- beta-PbO (space group Pbcm), Pb 4f core level, reference: lead, in space group 225: r2SCAN binding energy with respect to the top of the valence band 136.21 eV, ΔBE -0.69 eV, initial-state BE shift -2.03 eV, BE shift due to core-hole screening 1.34 eV
- rankinite (Ca3Si2O7), Ca 2p3/2: HSE06 binding energy with respect to the top of the valence band 342.99 eV
- CaSn(BO3)2 (space group R-3), Ca 2p3/2 core level: HSE06 binding energy with respect to the top of the valence band 342.89 eV
- chalcopyrite ZnSnAs2 (space group I-42d), Sn 3d5/2 core level: HSE06 binding energy with respect to the top of the valence band 482.80 eV